Computed values

| Formula | Space group | Method | Result |
|---|---|---|---|
| orthorhombic intermetallic MgZn₂Ga₃ | Cmmm, #65 | r²SCAN | unscreened intraband plasma energy 9.80 eV; smallest principal Drude plasma energy ħω_p 9.51 eV; lowest plasmon energy 13.47 eV; negative of the ratio of the real to the imaginary part of the permittivity at 633 nm 1.3; solar absorptance α_s (opaque) 14 %; visible transmittance T_vis at a film thickness of 10 nm 9 % |
| tetragonal OSb₃Sr₄Tl | I4/mcm, #140 | r2SCAN+rVV10 | unscreened intraband plasma energy 1.52 eV; smallest principal Drude plasma energy ħω_p 0.92 eV; lowest plasmon energy 11.51 eV; solar absorptance α_s (opaque) 63 %; visible transmittance T_vis at a film thickness of 10 nm 40 %; width of the photon-energy range with hyperbolic dispersion 0.00 eV |
| tetragonal intermetallic Ti₂RhSn | P4/mmm, #123 | r²SCAN | unscreened intraband plasma energy 3.76 eV; smallest principal Drude plasma energy ħω_p 2.44 eV; lowest plasmon energy 16.49 eV; negative of the ratio of the real to the imaginary part of the permittivity at 633 nm 0.06; solar absorptance α_s (opaque) 41 %; visible transmittance T_vis at a film thickness of 10 nm 27 % |
| tetragonal intermetallic CaPd₆Au₂ | P4₂/mnm, #136 | r²SCAN | unscreened intraband plasma energy 3.73 eV; smallest principal Drude plasma energy ħω_p 3.65 eV; negative of the ratio of the real to the imaginary part of the permittivity at 633 nm 0.33; solar absorptance α_s (opaque) 38 %; visible transmittance T_vis at a film thickness of 10 nm 29 %; width of the photon-energy range with hyperbolic dispersion 0.00 eV |
| orthorhombic rhodium tin antimonide (Rh₈SnSb₂) | Immm, #71 | r²SCAN | unscreened intraband plasma energy 2.75 eV; smallest principal Drude plasma energy ħω_p 2.45 eV; lowest plasmon energy 17.34 eV; negative of the ratio of the real to the imaginary part of the permittivity at 633 nm 0.37; solar absorptance α_s (opaque) 34 %; visible transmittance T_vis at a film thickness of 10 nm 16 % |
| orthorhombic intermetallic TiMo₅ | Cmmm, #65 | r²SCAN | unscreened intraband plasma energy 7.09 eV; smallest principal Drude plasma energy ħω_p 7.00 eV; lowest plasmon energy 11.12 eV; negative of the ratio of the real to the imaginary part of the permittivity at 633 nm 0.09; solar absorptance α_s (opaque) 33 %; visible transmittance T_vis at a film thickness of 10 nm 14 % |
| tetragonal intermetallic CrFe₂Pt | P4/mmm, #123 | r²SCAN | unscreened intraband plasma energy 4.30 eV; smallest principal Drude plasma energy ħω_p 4.14 eV; lowest plasmon energy 11.01 eV; solar absorptance α_s (opaque) 39 %; visible transmittance T_vis at a film thickness of 10 nm 10 %; width of the photon-energy range with hyperbolic dispersion 0.00 eV |
| tetragonal intermetallic ScMn₄Al₈ | I4/mmm, #139 | r²SCAN | unscreened intraband plasma energy 2.69 eV; smallest principal Drude plasma energy ħω_p 2.31 eV; lowest plasmon energy 17.43 eV; negative of the ratio of the real to the imaginary part of the permittivity at 633 nm 0.01; solar absorptance α_s (opaque) 42 %; visible transmittance T_vis at a film thickness of 10 nm 21 % |
| orthorhombic intermetallic La₂Zn₂In | Cmmm, #65 | r²SCAN | unscreened intraband plasma energy 3.65 eV; smallest principal Drude plasma energy ħω_p 3.20 eV; lowest plasmon energy 12.04 eV; negative of the ratio of the real to the imaginary part of the permittivity at 633 nm 0.10; solar absorptance α_s (opaque) 41 %; visible transmittance T_vis at a film thickness of 10 nm 24 % |
| orthorhombic yttrium scandium selenide (Y₃ScSe₄) | Cmmm, #65 | r²SCAN | unscreened intraband plasma energy 5.82 eV; lowest plasmon energy 2.70 eV; optical transparency window width ΔE above the plasmon 0.00 eV; negative of the ratio of the real to the imaginary part of the permittivity at 633 nm 2.2; solar absorptance α_s (opaque) 31 %; visible transmittance T_vis at a film thickness of 10 nm 77 % |
| monoclinic intermetallic Ca₃CuAu | C2/m, #12 | r²SCAN | unscreened intraband plasma energy 3.21 eV; smallest principal Drude plasma energy ħω_p 2.87 eV; lowest plasmon energy 10.06 eV; negative of the ratio of the real to the imaginary part of the permittivity at 633 nm 1.4; solar absorptance α_s (opaque) 30 %; visible transmittance T_vis at a film thickness of 10 nm 52 % |
| hexagonal calcium iridium aluminum germanide (Ca₃IrAl₃Ge₂) | P6̄2m, #189 | r²SCAN | unscreened intraband plasma energy 3.66 eV; smallest principal Drude plasma energy ħω_p 2.95 eV; lowest plasmon energy 14.27 eV; solar absorptance α_s (opaque) 52 %; visible transmittance T_vis at a film thickness of 10 nm 26 %; width of the photon-energy range with hyperbolic dispersion 0.00 eV |
| orthorhombic lanthanum palladium germanide (La₂Pd₃Ge) | Fmmm, #69 | r²SCAN | unscreened intraband plasma energy 2.71 eV; smallest principal Drude plasma energy ħω_p 2.08 eV; lowest plasmon energy 10.88 eV; negative of the ratio of the real to the imaginary part of the permittivity at 633 nm 0.12; solar absorptance α_s (opaque) 44 %; visible transmittance T_vis at a film thickness of 10 nm 34 % |
| tetragonal Ag₄AsSb₃Sr₂ | P4̄m2, #115 | r2SCAN+rVV10 | unscreened intraband plasma energy 3.96 eV; smallest principal Drude plasma energy ħω_p 1.60 eV; lowest plasmon energy 12.13 eV; solar absorptance α_s (opaque) 50 %; width of the photon-energy range with hyperbolic dispersion 0.80 eV |
| orthorhombic intermetallic Sr₂MgIr₂ | Immm, #71 | r²SCAN | unscreened intraband plasma energy 3.81 eV; smallest principal Drude plasma energy ħω_p 2.71 eV; lowest plasmon energy 8.04 eV; solar absorptance α_s (opaque) 51 %; visible transmittance T_vis at a film thickness of 10 nm 36 %; width of the photon-energy range with hyperbolic dispersion 0.00 eV |
| orthorhombic Ac₃As₂Se | Immm, #71 | r2SCAN+rVV10 | unscreened intraband plasma energy 3.71 eV; smallest principal Drude plasma energy ħω_p 3.64 eV; lowest plasmon energy 1.29 eV; optical transparency window width ΔE above the plasmon 0.59 eV; solar absorptance α_s (opaque) 64 %; visible transmittance T_vis at a film thickness of 10 nm 63 % |
| tetragonal intermetallic MgCu₄ZnGa₂ | P4/mmm, #123 | r²SCAN | unscreened intraband plasma energy 7.93 eV; smallest principal Drude plasma energy ħω_p 7.48 eV; lowest plasmon energy 13.96 eV; solar absorptance α_s (opaque) 29 %; visible transmittance T_vis at a film thickness of 10 nm 16 %; width of the photon-energy range with hyperbolic dispersion 0.00 eV |
| La3NiSn3Ge2 | P-62m | r²SCAN | unscreened intraband plasma energy 2.97 eV; smallest principal Drude plasma energy ħω_p 2.03 eV; lowest plasmon energy 13.49 eV; solar absorptance α_s (opaque) 42 %; visible transmittance T_vis at a film thickness of 10 nm 22 %; width of the photon-energy range with hyperbolic dispersion 0.00 eV |
| orthorhombic lanthanum silver zinc silicide (La₃Ag₂Zn₂Si₄) | Immm, #71 | r²SCAN | unscreened intraband plasma energy 3.06 eV; smallest principal Drude plasma energy ħω_p 2.74 eV; lowest plasmon energy 13.55 eV; solar absorptance α_s (opaque) 50 %; visible transmittance T_vis at a film thickness of 10 nm 27 %; width of the photon-energy range with hyperbolic dispersion 0.00 eV |
| orthorhombic vanadium chromium silicide (V₂CrSi) | Ama2, #40 | r²SCAN | unscreened intraband plasma energy 2.05 eV; smallest principal Drude plasma energy ħω_p 2.00 eV; lowest plasmon energy 21.32 eV; solar absorptance α_s (opaque) 37 %; visible transmittance T_vis at a film thickness of 10 nm 12 %; width of the photon-energy range with hyperbolic dispersion 0.00 eV |
| orthorhombic intermetallic HfTi₂ | Cmcm, #63 | r²SCAN | unscreened intraband plasma energy 3.41 eV; smallest principal Drude plasma energy ħω_p 2.51 eV; lowest plasmon energy 9.56 eV; negative of the ratio of the real to the imaginary part of the permittivity at 633 nm 0.03; solar absorptance α_s (opaque) 40 %; visible transmittance T_vis at a film thickness of 10 nm 18 % |
| orthorhombic intermetallic Sc₂MgRh | Immm, #71 | r²SCAN | unscreened intraband plasma energy 3.26 eV; smallest principal Drude plasma energy ħω_p 2.95 eV; lowest plasmon energy 12.91 eV; solar absorptance α_s (opaque) 45 %; visible transmittance T_vis at a film thickness of 10 nm 28 %; width of the photon-energy range with hyperbolic dispersion 0.00 eV |
| orthorhombic intermetallic CaAgIn₄ | Cmcm, #63 | r²SCAN | unscreened intraband plasma energy 4.65 eV; smallest principal Drude plasma energy ħω_p 4.01 eV; lowest plasmon energy 11.15 eV; negative of the ratio of the real to the imaginary part of the permittivity at 633 nm 0.74; solar absorptance α_s (opaque) 26 %; visible transmittance T_vis at a film thickness of 10 nm 17 % |
| orthorhombic intermetallic CaScNi₂Ga | Imm2, #44 | r²SCAN | unscreened intraband plasma energy 4.09 eV; smallest principal Drude plasma energy ħω_p 2.64 eV; lowest plasmon energy 13.10 eV; negative of the ratio of the real to the imaginary part of the permittivity at 633 nm 0.21; solar absorptance α_s (opaque) 41 %; visible transmittance T_vis at a film thickness of 10 nm 28 % |